Calculated properties

We ran r²SCAN+rVV10 on the (001) surface of Sn3Te2S [Immm] (ending in Te over Sn) and found that its mean of the two principal surface stresses (tension positive) is 0.5 N/m. We ran r²SCAN on magnesium antimonate (100) [P42/mnm, No. 136] (terminated by 3 O, with MgSb2 beneath) and found that its mean of the two principal surface stresses (tension positive) is 1.1 N/m. When BaSrMgSbP (100) [Cmc21, No. 36] (BaSrMgSbP-terminated, with BaSrMgSbP beneath) is calculated with r²SCAN+rVV10, the mean of the two principal surface stresses (tension positive) is 0.6 N/m. We ran r²SCAN on marcasite-type copper diselenide (010) (Se-terminated, with Cu beneath) and found that its mean of the two principal surface stresses (tension positive) is 1.6 N/m. When the (0001) surface of Zr5CN4 [R-3m] (ending in half a plane of Zr over N, Zr, N and Zr) is calculated with r²SCAN, the mean of the two principal surface stresses (tension positive) is 0.7 N/m. We ran r²SCAN on the (0001) surface of Zr6CN [P-31c] (ending in half a plane of N over 3 Zr) and found that its mean of the two principal surface stresses (tension positive) is 1.2 N/m. When ytterbium orthophosphate (100) [I41/amd, No. 141] (O-terminated, with YbPO2 beneath) is calculated with r²SCAN, the mean of the two principal surface stresses (tension positive) is 1.3 N/m. When the (10-11) surface of Ti4CrC5 [R-3m] (ending in half a plane of C over Ti, C, Ti, C and Cr) is calculated with r²SCAN, the mean of the two principal surface stresses (tension positive) is -2.7 N/m. We ran r²SCAN on SrIrO4 (010) [C2/c, No. 15] (SrO2-terminated, with Ir beneath) and found that its mean of the two principal surface stresses (tension positive) is 0.2 N/m. We ran r²SCAN on KTlO (31-1) [C2/m, No. 12] (KTlO-terminated, with KTlO beneath) and found that its mean of the two principal surface stresses (tension positive) is 0.5 N/m. We ran r²SCAN on ZrMn6Sn6 (10-11) [P6/mmm, No. 191] (terminated by 2 Sn, with 3 Mn beneath) and found that its mean of the two principal surface stresses (tension positive) is 1.2 N/m. We ran r²SCAN on lanthanum metaborate (010) [C2/c, No. 15] (terminated by 2 B, with 2 O beneath) and found that its mean of the two principal surface stresses (tension positive) is 0.4 N/m. When Ba3SnO (121) [Imma, No. 74] (terminated by 2 Ba, with Ba2Sn2O2 beneath) is calculated with r²SCAN+rVV10, the mean of the two principal surface stresses (tension positive) is 0.4 N/m. We ran r²SCAN on CsSb2F7 (100) [C2/c, No. 15] (terminated by half a layer of Cs, with F beneath) and found that its mean of the two principal surface stresses (tension positive) is -0.2 N/m. We ran r²SCAN on the (001) surface of MnRu6Si5 [Cmmm] (ending in half a plane of Si over 3 Ru) and found that its mean of the two principal surface stresses (tension positive) is 0.2 N/m. We ran r²SCAN on Ca4Ti3O10 (001) [Pbca, No. 61] (O-terminated, with Ca beneath) and found that its mean of the two principal surface stresses (tension positive) is 0.6 N/m. We ran r²SCAN on the (011) surface of AgPdRhO4 [Imma] (ending in half a plane of Pd over Ag) and found that its mean of the two principal surface stresses (tension positive) is -0.5 N/m. When vacancy-ordered double perovskite cesium hexabromotellurate (111) [Fm-3m, No. 225] (CsBr3-terminated, with Te beneath) is calculated with r²SCAN+rVV10, the mean of the two principal surface stresses (tension positive) is 0.0 N/m. When SrMnSb2 (100) [P4/nmm, No. 129] (SrMnSb2-terminated, with SrMnSb2 beneath) is calculated with r²SCAN+rVV10, the mean of the two principal surface stresses (tension positive) is 0.2 N/m. When Zr3Al2O (110) [P4132, No. 213] (terminated by half a layer of Zr2O2, with Zr beneath) is calculated with r²SCAN, the mean of the two principal surface stresses (tension positive) is 0.8 N/m. We ran r²SCAN on Mg5In2 (010) [Ibam, No. 72] (terminated by half a layer of Mg, with Mg and In beneath) and found that its mean of the two principal surface stresses (tension positive) is 0.4 N/m. When Ca2LaCu6 (11-21) [P6/mmm, No. 191] (terminated by 3 Cu, with Ca2La beneath) is calculated with r²SCAN, the mean of the two principal surface stresses (tension positive) is 0.2 N/m. We ran r²SCAN on the (10-10) surface of NbC [P63/mmc] (ending in 0.5 Nb (out of NbC) over C (out of NbC), Nb (out of NbC), Nb0.5C (out of NbC) and NbC) and found that its mean of the two principal surface stresses (tension positive) is 2.3 N/m. When the (10-10) surface of Y10IrAl3 [P63/mmc] (ending in half a plane of Y over Y) is calculated with r²SCAN, the mean of the two principal surface stresses (tension positive) is 1.4 N/m. When the (101) surface of Sr4Ca5 [I4/mmm] (ending in half a plane of Sr2Ca over SrCa2) is calculated with r²SCAN, the mean of the two principal surface stresses (tension positive) is 0.2 N/m.